Calculated properties

compound; symmetry; theory; result
SnClF; Pnma; r2SCAN+rVV10; cell volume V (Z = 4) 248.5 Å³
Mo3Ti; Cmmm; SevenNet-l3i5 (machine-learned potential); "cell volume V 128.1 Å³; number of atoms in the cell 8; volume per atom 16.01 Å³"